Calculated properties

Calculations on Sc2NiSn2 (C2/m) with r²SCAN yield an E_above_hull of 43 meV/atom, an E_coh of 4.47 eV atom⁻¹, a N(E_F) of 0.77 per eV per atom, a bare Sommerfeld coefficient of 9.15 mJ/(mol K²), a density of 6.28 g/cm^3 and a SOC-corrected formation energy of -0.623 eV atom⁻¹.
Calculations on Ag2SnTe3 (Cmc21) with r2SCAN+rVV10 yield a 50 K vibrational entropy of 72.0 J/(mol K), a 100 K vibrational entropy of 144.0 J/(mol K), a 200 K vibrational entropy of 237.0 J/(mol K), a 298 K vibrational entropy of 294.6 J/(mol K), a 600 K vibrational entropy of 397.8 J/(mol K) and a 1000 K vibrational entropy of 474.0 J/(mol K).
With r²SCAN, we obtain for UNp2HfN4 (P2/m) an E_above_hull of 2 meV/atom, an E_coh of 6.64 eV atom⁻¹, a N(E_F) of 0.48 per eV per atom, a bare Sommerfeld coefficient of 8.96 mJ/(mol K²), a density of 14.16 g/cm^3 and a SOC-corrected formation energy of -1.688 eV atom⁻¹.
Calculations on Ta3NbC (C2/m) with r²SCAN yield an E_above_hull of 90 meV/atom, an E_coh of 7.91 eV atom⁻¹, a N(E_F) of 0.59 per eV per atom, a bare Sommerfeld coefficient of 7.00 mJ/(mol K²), a density of 13.77 g/cm^3 and a SOC-corrected formation energy of -0.336 eV atom⁻¹.
Calculations on PbGe7 (P-43m) with r2SCAN, harmonic yield a band-edge frequency ratio f_upper/f_lower of the first phononic bandgap calculated with r2SCAN (1 if no gap exists) of 1, a r2SCAN zero-point vibrational energy of 31.2 meV/atom and a vibrational contribution to the entropy at 298 K using the r²SCAN functional of 279.2 J/(mol K).
Calculations on La6CO5 (C2/m) with r²SCAN yield an E_above_hull of 0.0 meV/atom, an E_coh of 6.42 eV atom⁻¹, a N(E_F) of 0.34 per eV per atom, a bare Sommerfeld coefficient of 9.7 mJ/(mol K²) and a density of 7.23 g/cm^3.
With r²SCAN, we obtain for WCoNi2 (I-4m2) an E_above_hull of 61 meV/atom, an E_coh of 5.48 eV atom⁻¹, a N(E_F) of 0.61 per eV per atom, a bare Sommerfeld coefficient of 5.72 mJ/(mol K²), a density of 12.91 g/cm^3 and a SOC-corrected formation energy of 0.021 eV atom⁻¹.
Calculations on Ca2Pd6BAs (Pmmn) with r²SCAN yield an E_above_hull of 40 meV/atom, an E_coh of 4.45 eV atom⁻¹, a N(E_F) of 0.35 per eV per atom, a bare Sommerfeld coefficient of 8.2 mJ/(mol K²) and a density of 7.60 g/cm^3.